Calculations on Al on Mg's site in Mg3V2O8 in R-3m with HSE06 yield a transition level ε(1+/0) measured from the VBM of 4.24 eV and a transition level ε(1+/0) measured down from the CBM of 0.74 eV. With HSE06, we obtain for the point defect Cr<sub>Ta</sub> in orthorhombic Ta<sub>3</sub>N<sub>5</sub> (on the 8f position with (x, y, z) = (0, 0.13, 0.56)) a transition level ε(1+/0) measured from the VBM of 0.38 eV, a transition level ε(1+/0) measured down from the CBM of 1.85 eV, a transition level ε(0/1−) measured from the VBM of 0.70 eV, a transition level ε(0/1−) measured down from the CBM of 1.53 eV, a transition level ε(1−/2−) measured from the VBM of 1.02 eV and a transition level ε(1−/2−) measured down from the CBM of 1.22 eV. With DD-RSH-CAM, we obtain for the point defect V<sub>Sr</sub> in SrMgB<sub>2</sub>O<sub>5</sub> in P2<sub>1</sub>/c, monoclinic (remark: further charges may be stable) a transition level ε(0/1−) measured from the VBM of 2.52 eV, a transition level ε(0/1−) measured down from the CBM of 6.47 eV, a transition level ε(1−/2−) measured from the VBM of 3.19 eV and a transition level ε(1−/2−) measured down from the CBM of 5.80 eV. With r2SCAN, we obtain for a Si<sub>Hf</sub>-Ta<sub>Hf</sub> pair in o-HfO<sub>2</sub> in Pca2<sub>1</sub>, orthorhombic (remark: some electrons of Si_Hf–Ta_Hf(-6) may be the host's own; Si_Hf–Ta_Hf(-6) may not be converged; some electrons of Si_Hf–Ta_Hf(-7) may be the host's own; Si_Hf–Ta_Hf(-7) may not be converged; the host may rearrange around Si_Hf–Ta_Hf(-6)) a transition level ε(6−/7−) measured from the VBM of 5.00 eV.